Calculated properties

Within rev-vdW-DF2, rhombohedral SnVS₄ (No. 160) (remark: another spin order may be lower) is found to have a magnetic moment per formula unit of 0.70 μB.
Within AM05, orthorhombic MnPtNi₄ (No. 65) is found to have a magnetic moment per formula unit of 6.20 μB.
Within r2SCAN, monoclinic Cu(BF₄)F (No. 15) is found to have a net magnetic moment of 0.00 μB/formula unit.
Within PBEsol, cubic YTiInGa (No. 216) (remark: not the ground state) is found to have a net magnetic moment per formula unit of 0.98 μB.
Within r2SCAN, tetragonal K₂MnTiSe₄ (No. 121) is found to have a magnetic moment of 0.00 μB per formula unit.
Within HSEsol, orthorhombic SrIn₂Se₂S₂ (No. 66) is found to have a total magnetic moment of 0.00 μB per formula unit.
cubic TlBe₂F₅ (No. 213) was studied in r2SCAN, where its total spin moment per formula unit equals 0.00 μB.
Within r2SCAN+rVV10, Ca4Al2Si2O11 (R-3c) is found to have a net magnetic moment per formula unit of 0.00 μB.
Ga6Sn2GeSe9 (P31m) was studied in r2SCAN+rVV10, where its net moment equals 0.00 μB per formula unit.
ScTeI (F-43m) was studied in r2SCAN+D4, where its net moment per formula unit equals 0.00 μB.
tetragonal BaNiTe₂ (No. 129) was studied in r2SCAN+rVV10, where its magnetic moment equals 0.3 μB per formula unit.
Within r2SCAN, monoclinic Sr₂Pt₂Al (No. 14) is found to have a total magnetic moment per formula unit of 0.00 μB.
Within r2SCAN, hexagonal Al₅C₃N (No. 194) is found to have a net moment of 0.00 μB/formula unit.
hexagonal Rh₂PtGeBi₂ (No. 194) was studied in r2SCAN+rVV10, where its total spin moment equals 0.00 μB per formula unit.
Within r2SCAN+rVV10, tetragonal Cu₂ZnTiSe₄ (No. 82) is found to have a total spin moment of 0.00 μB per formula unit.
Ca2Gd3Bi3TeO13 (C2/m) was studied in r2SCAN (remark: the magnetic order is undecided), where its net moment equals 0.00 μB per formula unit.